Crystal  Space group  Method  Result
AuPd3Sb8  R-3, #148  r2SCAN  energy above the convex hull 0.0 meV per atom; cohesive energy per atom 3.29 eV per atom; electronic density of states at the Fermi level N(E_F) 0.29 per eV per atom; unrenormalized Sommerfeld coefficient γ_0 8.2 mJ/(mol K²); calculated density 8.73 g/cm^3; E_form (SOC) -0.282 eV per atom
Nb4Sn3Ti4  I4/mmm, #139  r2SCAN  energy above the convex hull 92 meV per atom; cohesive energy per atom 5.17 eV per atom; electronic density of states at the Fermi level N(E_F) 0.94 per eV per atom; unrenormalized Sommerfeld coefficient γ_0 24.5 mJ/(mol K²); calculated density 7.53 g/cm^3; E_form (SOC) -0.237 eV per atom
O2PdRh delafossite  -  PBEsol+DMFT  electronic heat capacity coefficient 1.836 mJ/(mol K²)
Ca5FePb3  P6_3/mcm, #193  r2SCAN  energy above the convex hull 245 meV per atom; cohesive energy per atom 2.99 eV per atom; electronic density of states at the Fermi level N(E_F) 0.46 per eV per atom; unrenormalized Sommerfeld coefficient γ_0 9.72 mJ/(mol K²); calculated density 5.53 g/cm^3; E_form (SOC) -0.406 eV per atom
NbTi3Zn2  P4/mmm, #123  r2SCAN  energy above the convex hull 32 meV per atom; cohesive energy per atom 4.05 eV per atom; electronic density of states at the Fermi level N(E_F) 0.63 per eV per atom; unrenormalized Sommerfeld coefficient γ_0 9.00 mJ/(mol K²); calculated density 6.24 g/cm^3
CuCdCl4·4H2O  P-1, #2  r2SCAN+rVV10  vibrational entropy at 50 K 45 J/(mol K); vibrational entropy at 100 K 122 J/(mol K); vibrational entropy at 200 K 257 J/(mol K); vibrational entropy at 298 K 360 J/(mol K); vibrational entropy at 600 K 574 J/(mol K); vibrational entropy at 1000 K 754 J/(mol K)
MnMoSb2  P2_1/m, #11  PET-OMat, harmonic, at constant volume, on a structure that the potential relaxed and DFT didn't  harmonic vibrational heat capacity at T = 298 K using a machine-learning force field (MLFF) 95.2 J/(mol K)
Nb6PdRu  Pm-3, #200  r2SCAN  energy above the convex hull 15 meV per atom; cohesive energy per atom 6.33 eV per atom; electronic density of states at the Fermi level N(E_F) 0.70 per eV per atom; unrenormalized Sommerfeld coefficient γ_0 13.28 mJ/(mol K²); calculated density 9.25 g/cm^3
V6C3O  R3  PBEsol+DMFT  electronic heat capacity coefficient 13.65 mJ/(mol K²)
AuNb2  I4/mmm, #139  r2SCAN  energy above the convex hull 22 meV per atom; cohesive energy per atom 5.57 eV per atom; electronic density of states at the Fermi level N(E_F) 0.57 per eV per atom; unrenormalized Sommerfeld coefficient γ_0 4.05 mJ/(mol K²); calculated density 12.01 g/cm^3; E_form (SOC) -0.171 eV per atom
CaSi2O5  P-1  r2SCAN  vibrational entropy at 50 K 2.4 J/(mol K); vibrational entropy at 100 K 16.8 J/(mol K); vibrational entropy at 200 K 60.0 J/(mol K); vibrational entropy at 298 K 103.2 J/(mol K); vibrational entropy at 600 K 209.6 J/(mol K); vibrational entropy at 1000 K 303.2 J/(mol K)
CrIr2Rh3  P2_1/m, #11  r2SCAN  energy above the convex hull 39 meV per atom; cohesive energy per atom 5.78 eV per atom; electronic density of states at the Fermi level N(E_F) 0.94 per eV per atom; unrenormalized Sommerfeld coefficient γ_0 13.32 mJ/(mol K²); calculated density 15 g/cm^3; E_form (SOC) -0.113 eV per atom